Calculated properties

Na₂SiS₃ (space group #36); HSE06; cell volume V (24 atoms) 576.8 Å³; volume per atom 24.03 Å³
Pd3Ag2Au (space group P21/m); r2SCAN; conventional cell volume 192.7 Å³; number of atoms in the cell 12
SrC2N2Te2 (space group C2/c); PBEsol; cell volume V 642.6 Å³; number of formula units Z 4
MnAu₄Zn₃ (space group #139); r2SCAN; unit cell volume (Z = 2) 253.1 Å³; volume per atom 15.82 Å³
Zn₄Al₃InN₄O₄ (space group #1); r2SCAN; volume of the conventional unit cell 186.9 Å³; number of formula units Z 1; volume per atom 11.68 Å³
Ba₂La₂SbAs (space group #63); r2SCAN; cell volume V 870.4 Å³; number of formula units Z 4; volume per atom 36.27 Å³
Ba₂LaCuZrO₇ (space group #107); r2SCAN; unit cell volume 348.7 Å³; number of formula units Z 2
Pd7PbAs2 (space group Fmmm); PBEsol; volume of the conventional unit cell 657.3 Å³; number of formula units Z 4
zincblende tin carbide; r2SCAN; cell volume (8 atoms) 128.7 Å³
Ga₆AlN₃As₄ (space group #160); r²SCAN+D3(BJ); cell volume V (hexagonal axes, 42 atoms) 730.8 Å³; volume per atom 17.40 Å³
GeNbCSn (space group #156); PBEsol; unit-cell volume (Z = 2) 144.5 Å³
Sr2HfZrO6 (space group P4mm); SevenNet-0 (machine-learned potential); volume of the unit cell 145.6 Å³; number of formula units Z 1
Sc₃Cu (space group #63); r2SCAN; unit-cell volume 341.5 Å³; number of atoms in the cell 16
CsHf₂As₃ (space group #164); r²SCAN+rVV10; unit cell volume (Z = 1) 151.3 Å³
trimanganese silicide (space group #223); PBEsol; volume of the conventional unit cell 84.85 Å³; number of formula units Z 2; volume per atom 10.61 Å³
Mg₄SeSTe₂ (space group #82); r2SCAN; volume of the unit cell 458.1 Å³; number of atoms in the cell 16
NbNi₃ (space group #59); MACE-MPA-0 (machine-learned potential); volume of the unit cell (Z = 2) 99.69 Å³; volume per atom 12.46 Å³
TlVCl₃ (space group #194); r²SCAN+rVV10; volume of the conventional unit cell 240.3 Å³; number of atoms in the cell 10
Mg2HgSTe2 (space group P3m1); PET-MAD-S 1.6 (machine-learned potential); volume of the conventional unit cell (Z = 1) 183.4 Å³
PtCu₂ (space group #63); HSE03; volume of the unit cell (12 atoms) 157.6 Å³
BaZn₂Sn₂ (space group #129); PBEsol; cell volume V (Z = 2) 247.0 Å³
CoNiGe2 (space group Pmc21); r2SCAN; unit cell volume 104.6 Å³; number of formula units Z 2; volume per atom 13.07 Å³
alpha-cristobalite silica (space group #92); PBEsol; unit cell volume (12 atoms) 175.4 Å³; volume per atom 14.62 Å³
FeScTaO₅ (space group #4); r²SCAN+U; volume of the conventional unit cell (Z = 4) 411.8 Å³
iridium; GFN1-xTB (tight binding); unit-cell volume (4 atoms) 60.92 Å³
Hf₂Ta₃C₅ (space group #166); RPBE; unit cell volume (hexagonal axes, 30 atoms) 355.8 Å³; volume per atom 11.86 Å³
CaAg₂GeS₄ (space group #23); HSE06; unit cell volume 357.8 Å³; number of atoms in the cell 16; volume per atom 22.37 Å³
BaAlGe (space group #187); r²SCAN+rVV10; unit cell volume 84.33 Å³; number of formula units Z 1
Gd₂Pt₅Si₂ (space group #123); HSE06; unit cell volume 156.1 Å³; number of formula units Z 1; volume per atom 17.34 Å³
Ag₂AuVSe₄ (space group #111); rSCAN; unit-cell volume (Z = 1) 229.7 Å³; volume per atom 28.71 Å³
AlB2-type BaGa₂; r²SCAN+SOC; cell volume 86.55 Å³; number of atoms in the cell 3
mercury telluride (space group #216); LDA; cell volume V (Z = 4) 265.8 Å³